Calculated properties

| Crystal | Space group | Method | Result |
|---|---|---|---|
| orthorhombic Cd₂HgPbSe₄ | Ama2 | HSE06 | cell volume (32 atoms) 1014 Å³; volume per atom 31.69 Å³ |
| triclinic CGeSi₈ | P1 | PBE | unit cell volume 366.5 Å³; number of formula units Z 2; volume per atom 18.32 Å³ |
| trigonal Al₂Si₂Y | P-3m1 | PET-OMat-S (machine-learned potential) | unit cell volume (5 atoms) 100.7 Å³ |
| ScBiSe3 | Cm | SevenNet-0+D3(BJ) (machine-learned potential) | conventional cell volume 257.6 Å³; number of formula units Z 2; volume per atom 25.76 Å³ |
| orthorhombic Al₄IrRh₃ | Pmmm | r2SCAN | unit cell volume 106.1 Å³; number of formula units Z 1; volume per atom 13.26 Å³ |
| orthorhombic O₅Y₄ | Pbca | r2SCAN | cell volume V 1212 Å³; number of formula units Z 8 |
| copper (Cu) | - | PBEsol | unit cell volume (4 atoms) 45.12 Å³ |
| monoclinic Se₄SnTi | P2/m | rVV10 | unit cell volume 151.1 Å³; number of formula units Z 1 |
| KZn4(BO3)3 | P2/c | BEEF-vdW | conventional cell volume 452.5 Å³; number of atoms in the cell 34 |
| orthorhombic AgW₃ | Cmmm | EAM (force field) | unit cell volume 132.6 Å³; number of atoms in the cell 8; volume per atom 16.57 Å³ |
| hexagonal GeHfRu | P-62m | r2SCAN | volume of the unit cell 145.7 Å³; number of formula units Z 3 |
| CsAgPtF6 | P312 | PET-MAD-S 1.6+D3(BJ) (machine-learned potential) | cell volume V (9 atoms) 189.5 Å³ |
| RuAsSb | Pmn21 | PBEsol | unit cell volume (Z = 2) 112.6 Å³ |
| tetragonal LiNbPdTi | P4/nmm | r2SCAN | cell volume 128.7 Å³; number of formula units Z 2; volume per atom 16.09 Å³ |
| orthorhombic P₃SSc₄ | Cmmm | HISS | conventional cell volume (16 atoms) 293.1 Å³ |
| BiSF | P3m1 | r2SCAN+D3(BJ) | volume of the unit cell (3 atoms) 60.29 Å³; volume per atom 20.10 Å³ |